Simulation summary

r²SCAN+U with the gap of HSE06, with independent particles predicts that inverse spinel Fe2NiO4 (No. 74) (gap: HSE06, wavelength: 202, period: 105, width: 31, height: 157) has a refractive index n of the film at 202 nm of 2.06 and a film k at 202 nm of 1.24.